Simulation summary

1. RhTi (space group No. 65): r2SCAN Ti 3d electron count per atom (filled states) 2.8, EF-referenced center of mass of the occupied Ti 3d partial DOS -2.51 eV, Rh 4d electron count per atom (filled states) 8.3, EF-referenced center of mass of the occupied Rh 4d partial DOS -3.39 eV
2. Ce2CaN3 (space group No. 194): r2SCAN modulus of rigidity (G) 63 GPa, E 161 GPa
3. BaZn2Sb2 (space group Pnma), electrons: r2SCAN + SOC (remark: The undoped crystal's own electrons and holes change the coefficient by 10 μV/K or more up to 10¹⁹ per cm³ at 300 K, up to 10²⁰ at 600 K and up to 10²⁰ at 900 K, and the second set's often at heavier doping and lower temperature too. Those values hang on the overlap, and on giving electrons and holes the same relaxation time. r2SCAN can close a real gap. HSE06 gives these bands a gap of 0.05 eV) S at carrier concentration 1e+18 cm⁻³ and T = 300 K -50 μV/K, S at carrier concentration 1e+19 cm⁻³ and T = 300 K -79 μV/K, S at carrier concentration 1e+20 cm⁻³ and T = 300 K -70 μV/K, S at carrier concentration 1e+21 cm⁻³ and T = 300 K -21 μV/K
4. Nb2Fe5GeB2 (space group P4/mbm): r2SCAN saturation magnetic polarisation Js 0.064 T, spin polarization at EF -8 %
5. Sr4SeS3 (space group No. 123), hole transport: r2SCAN + SOC (PF/τ)_max (600 K, abs(S) ≥ 100 μV/K) 15 ×10¹⁰ W/(m K² s)
6. LaPt6Ga4 (space group P-6m2): r2SCAN CIELAB lightness 78, redness (a*) 2, b* 2, chroma in the CIE L*a*b* colour space 3
7. AgIr2Mg8 (space group No. 12): r2SCAN ε2 at 0.5 eV excluding the intraband (Drude) term 59, ε2 at 0.75 eV excluding the intraband (Drude) term 50, ε2 at 1 eV excluding the intraband (Drude) term 36, ε2 at 1.25 eV excluding the intraband (Drude) term 30, ε2 at 1.5 eV excluding the intraband (Drude) term 22, ε2 at 2 eV excluding the intraband (Drude) term 20
8. Sc3NiIr2 (space group P-3m1): r2SCAN partial DOS of Sc 3d states at EF per eV and Sc atom 0.31, partial DOS of Ni 3d states at EF per eV and Ni atom 0.53, partial DOS of Ir 5d states at EF per eV and Ir atom 0.23
9. GaAlB2Sb4 (space group Cm): PBEsol lowest ω_opt(Γ) (< 0 if imaginary) 44.05 cm^-1
10. PdY2O4 (space group No. 61): r2SCAN convex hull distance ΔE_hull 16 meV atom⁻¹, cohesive energy of the solid 6.31 eV per atom, theoretical density 6.30 g/cc
11. Al3Y3La3LiSe14 (space group No. 1): r2SCAN+rVV10 bulk modulus B0 58 GPa
12. TiZrRa2O6 (space group No. 225): HSE06 theoretical band gap Eg 3.88 eV
13. (001)-oriented Sn4AuPd3La2 surface (space group No. 115), Pd termination above 2 Sn and, on the other side, La termination above Sn: r2SCAN averaged surface energy E_surf 1.15 J/m2, average of the principal surface stresses (mean of both faces, tension positive) -0.1 N/m
14. InHgF (space group No. 129): r2SCAN visible light transmission (VLT) through a 10 nm film 26 %, hyperbolic window width 0.36 eV, average interband ε₂ between 800 and 2500 nm 0.48
15. Sr2Mg2In3 (space group Cmcm): r2SCAN real relative permittivity (n² − k²) at 633 nm 1.5, absorptive part ε2 of the complex permittivity for 633 nm light 29
16. Pd(111) on top of pseudobrookite-type Ta3N5(110): r2SCAN+rVV10 with HSE06 band edges Schottky barrier Φn 0.87 eV
17. CaF2, O migration by the interstitial mechanism, fluorite-type, charge 0: RPA+ on HSE06's orbitals (remark: this method missed its lab check) E_mig for diffusion in three dimensions 0.57 eV
18. ZnLa3O (space group No. 63), spin-orbit: if heavy: r2SCAN with the coupling to phonons linear specific heat coefficient γel (r2SCAN, incl. any SOC correction) 13.89 mJ/(mol K²)
19. GaIn4P3Sb2 (space group No. 160): r2SCAN lowest ω_opt(Γ) (< 0 if imaginary) 29.13 cm^-1
20. SnAgCsCl6 (space group No. 149), strained +2.25% in shear between [11-20] and [1-100]: G0W0+BSE binding energy Eb of the lowest-energy direct exciton 1.531 eV, refractive index n at 589 nm with electron-hole interaction 1.663
21. Zr3Nb gate electrode on amorphous Al2O3: r2SCAN with HSE06 band edges (remark: a learned potential made the glass; doubtful) Schottky barrier Φp 4.70 eV
22. BiMnO3 (space group C2/c): r2SCAN+U electron band mass 1.20 m₀
23. ZnBe3S2Se2 (space group No. 160): mBJ orientationally averaged effective hole mass (harmonic average) 0.525 m₀
24. Bi4PtRh (space group No. 14): r2SCAN+rVV10 plasma frequency 3.27 eV, vF,rms 3.81 ×10⁵ m/s, bulk resistivity × electron mean free path 19.7 ×10⁻¹⁶ Ω m², lowest Drude plasma frequency 3.12 eV, largest principal value of ωp 3.46 eV, product of resistivity and electron mean free path along the most favourable axis 18.2 ×10⁻¹⁶ Ω m²
25. CdZnSi2As4 (space group I-4): r2SCAN modulus of rigidity (G) 40.8 GPa, E 103 GPa, Poisson ratio 0.26, theoretical density 4.88 g/cc, bulk modulus (K) 72.2 GPa, A^U 0.57
26. In2Pd5Ti (space group No. 139): r2SCAN reflectivity (450 nm) 63 %, reflectivity (550 nm) 68 %, reflectivity (633 nm) 63 %, reflectivity (650 nm) 62 %
27. Ni4Ba3Ge4 (space group No. 71): r2SCAN partial DOS of Ba 5d states at EF per eV and Ba atom 0.48, partial DOS of Ni 3d states at EF per eV and Ni atom 0.65, partial DOS of Ge 4s states at EF per eV and Ge atom 0.029, partial DOS of Ge 4p states at EF per eV and Ge atom 0.62
28. RuAuO3 (space group No. 12): r2SCAN cell volume per atom 14.6 Å³/atom
29. Ca2Sb2O2Se3 (space group C2/m): HSE06 + SOC undoped σ/τ along the least conducting axis at 300 K 2e-06 ×10¹⁸ per Ω m s, undoped σ/τ along the least conducting axis at 600 K 0.0023 ×10¹⁸ per Ω m s, undoped σ/τ along the least conducting axis at 900 K 0.032 ×10¹⁸ per Ω m s
30. TlZnRuCl6 (space group P312): r2SCAN+rVV10 total magnetic moment per atom 0.00 Bohr magnetons per atom
31. CoGeS (space group No. 14): HSE06 + SOC S_undoped(300 K) 304 μV/K, S_undoped(600 K) 180 μV/K, S_undoped(900 K) 135 μV/K
32. Co2NiRh5 (space group I4/mmm): r2SCAN ε2 at 3 eV excluding the intraband (Drude) term 15, ε2 at 5 eV excluding the intraband (Drude) term 5.1